First-principles data

compound & symmetry & functional & remark & result & experiment \\
\hline
FeAsTe & P21/c & r2SCAN meta-GGA & - & highest phonon frequency 353 cm-1; highest longitudinal phonon frequency at gamma 353 cm-1; mean phonon frequency 204 cm-1; Debye temperature of the mean phonon frequency 392 K; widest phonon gap 13 cm-1; zero point energy 38.0 meV/atom & - \\
LaBiO4 & P21/c & r2SCAN meta-GGA & - & highest phonon frequency 653 cm-1; highest longitudinal phonon frequency at gamma 653 cm-1; mean phonon frequency 298 cm-1; Debye temperature of the mean phonon frequency 572 K; widest phonon gap 6 cm-1; zero point energy 55.4 meV/atom & - \\
ordered Sc1.5In0.5N & P63/mmc & r2SCAN meta-GGA & - & highest phonon frequency 559 cm-1; mean phonon frequency 304 cm-1; Debye temperature of the mean phonon frequency 583 K; widest phonon gap 52 cm-1; zero point energy 56.5 meV/atom; isochoric specific heat at 298 K 0.442 J/(g K) & - \\
CdPo & F-43m & r2SCAN+rVV10 & may be too low, without LO-TO splitting & highest phonon frequency 137 cm-1 & - \\
olivine-type ScLiSiO4 & - & r2SCAN meta-GGA & - & highest phonon frequency 1085 cm-1; highest longitudinal phonon frequency at gamma 1085 cm-1; mean phonon frequency 448 cm-1; Debye temperature of the mean phonon frequency 859 K; widest phonon gap 141 cm-1; zero point energy 83.2 meV/atom & - \\
Sr2LaMoO6 & P21/c & r2SCAN+U & - & highest phonon frequency 743 cm-1; mean phonon frequency 280 cm-1; Debye temperature of the mean phonon frequency 537 K; widest phonon gap 108 cm-1; zero point energy 52.1 meV/atom; isochoric specific heat at 298 K 0.412 J/(g K) & - \\
Sr2CaSnSe4 & P2/m & r2SCAN+rVV10 & - & highest phonon frequency 227 cm-1; highest longitudinal phonon frequency at gamma 227 cm-1; mean phonon frequency 119 cm-1; Debye temperature of the mean phonon frequency 228 K; widest phonon gap 0 cm-1; zero point energy 22.1 meV/atom & - \\
Cu3NbSe2S2 & Cmm2 & r2SCAN meta-GGA & - & highest phonon frequency 432 cm-1; highest longitudinal phonon frequency at gamma 432 cm-1; mean phonon frequency 186 cm-1; Debye temperature of the mean phonon frequency 357 K; widest phonon gap 85 cm-1; zero point energy 34.6 meV/atom & - \\
CsGaSe2O6 & C2/m & r2SCAN meta-GGA & - & highest phonon frequency 855 cm-1 & - \\
IrGd2O6 & P212121 & r2SCAN meta-GGA & - & highest phonon frequency 751 cm-1; highest longitudinal phonon frequency at gamma 751 cm-1; mean phonon frequency 334 cm-1; Debye temperature of the mean phonon frequency 642 K; widest phonon gap 27 cm-1; zero point energy 62.2 meV/atom & - \\
LiCaGaN2 & P21/c & r2SCAN meta-GGA & - & highest phonon frequency 684 cm-1; highest longitudinal phonon frequency at gamma 684 cm-1; mean phonon frequency 365 cm-1; Debye temperature of the mean phonon frequency 700 K; widest phonon gap 0 cm-1; zero point energy 67.8 meV/atom & - \\
W2BiAgO8 & I-4 & r2SCAN meta-GGA & - & highest phonon frequency 913 cm-1; mean phonon frequency 334 cm-1; Debye temperature of the mean phonon frequency 641 K; widest phonon gap 307 cm-1; zero point energy 62.2 meV/atom; isochoric specific heat at 298 K 0.286 J/(g K) & - \\
Ta2Nd2O7Cl2 & C2/m & r2SCAN meta-GGA & - & highest phonon frequency 926 cm-1; highest longitudinal phonon frequency at gamma 907 cm-1; mean phonon frequency 315 cm-1; Debye temperature of the mean phonon frequency 605 K; widest phonon gap 0 cm-1; zero point energy 58.6 meV/atom & - \\
TaCa3O6 & C2/m & r2SCAN meta-GGA & has imaginary modes; may be too low, without LO-TO splitting & highest phonon frequency 760 cm-1 & - \\
BaP3 & C2/m & r2SCAN meta-GGA & may be too low, without LO-TO splitting & highest phonon frequency 436 cm-1 & - \\
WGdO4Cl & C2/m & r2SCAN meta-GGA & - & highest phonon frequency 1005 cm-1; highest longitudinal phonon frequency at gamma 1001 cm-1; mean phonon frequency 325 cm-1; Debye temperature of the mean phonon frequency 623 K; widest phonon gap 378 cm-1; zero point energy 60.4 meV/atom & - \\
PtBaTeO6 & P312 & r2SCAN meta-GGA & - & highest phonon frequency 679 cm-1; highest longitudinal phonon frequency at gamma 676 cm-1; mean phonon frequency 370 cm-1; Debye temperature of the mean phonon frequency 710 K; widest phonon gap 133 cm-1; zero point energy 68.8 meV/atom & - \\
GaGeAsS & P3m1 & r2SCAN+rVV10 & - & highest phonon frequency 340 cm-1; highest longitudinal phonon frequency at gamma 336 cm-1; mean phonon frequency 197 cm-1; Debye temperature of the mean phonon frequency 379 K; widest phonon gap 52 cm-1; zero point energy 36.7 meV/atom & - \\
CuAg2YF8 & P-1 & r2SCAN meta-GGA & has imaginary modes; may be too low, without LO-TO splitting & highest phonon frequency 537 cm-1 & - \\
farringtonite-type Co3(PO4)2 & P21/c & r2SCAN+U & - & highest phonon frequency 1159 cm-1; highest longitudinal phonon frequency at gamma 1154 cm-1; mean phonon frequency 463 cm-1; Debye temperature of the mean phonon frequency 887 K; widest phonon gap 305 cm-1; zero point energy 86.0 meV/atom & - \\
full-Heusler AlTaFe2 & - & r2SCAN meta-GGA & - & highest phonon frequency 399 cm-1; highest longitudinal phonon frequency at gamma 391 cm-1; mean phonon frequency 257 cm-1; Debye temperature of the mean phonon frequency 494 K; widest phonon gap 35 cm-1; zero point energy 47.9 meV/atom & - \\
Ta2Ba2TeO10 & Pbca & r2SCAN meta-GGA & - & highest phonon frequency 877 cm-1; highest longitudinal phonon frequency at gamma 877 cm-1; mean phonon frequency 354 cm-1; Debye temperature of the mean phonon frequency 679 K; widest phonon gap 61 cm-1; zero point energy 65.8 meV/atom & - \\
2H-MoS2 & P63/mmc & r2SCAN+rVV10 & - & highest phonon frequency 475 cm-1; mean phonon frequency 296 cm-1; Debye temperature of the mean phonon frequency 567 K; widest phonon gap 44 cm-1; zero point energy 55.0 meV/atom; isochoric specific heat at 298 K 0.390 J/(g K) & Debye temperature 290 K (calorimetric, fit at T near theta/2) \\
ZnFeP2O8 & P21/m & r2SCAN+U & may be too low, without LO-TO splitting & highest phonon frequency 1073 cm-1 & - \\